DFT results

Compound; Symmetry; Method; Result
CsFe2Te3; Cmcm; r2SCAN+rVV10; total magnetic moment 0.00 μB per formula unit
BiSiAsO5; R3; DFT-r2SCAN; net moment 0.00 μB/formula unit
BaXeF8; P1; DFT-r2SCAN; magnetic moment 0.00 μB/formula unit
K2Ti2O5; C2/m; r2SCAN+rVV10; total magnetic moment 0.00 μB per formula unit
GaTiAsO6; Pc; r2SCAN+rVV10; magnetic moment 0.00 μB/formula unit
Zr2Fe; I4/mmm; MS-B86bl; net magnetic moment 0.95 μB per formula unit
TlCrCl3; Cc; r2SCAN+U+rVV10; net moment 0.00 μB/formula unit
La2ScMg6; P6/mmm; DFT-r2SCAN; net moment 0.00 μB/formula unit